Simulation summary

With DFT-r2SCAN, we obtain for LaCrS3 (space group Pnma, #62) (evaluated at temperature T = 600 K) a median group velocity of heat-carrying phonons along the direction of lowest thermal conductivity of 2.0 km s⁻¹ and a median lifetime of heat-carrying phonons along the direction of lowest thermal conductivity of 6.9 ps.